| Formula | Space group | Functional | Result |
|---|---|---|---|
| Co3Ni5B8 | Cm | PBEsol+DMFT | Sommerfeld parameter γ 27.28 mJ/(mol K²) |
| HgIn | R-3m | r2SCAN meta-GGA | isochoric molar heat capacity at 50 K 38.4 J/(mol K); isochoric molar heat capacity at 100 K 46.4 J/(mol K); isochoric molar heat capacity at 200 K 49.0 J/(mol K); isochoric molar heat capacity at 298 K 49.4 J/(mol K); isochoric molar heat capacity at 600 K 49.8 J/(mol K); isochoric molar heat capacity at 1000 K 49.8 J/(mol K) |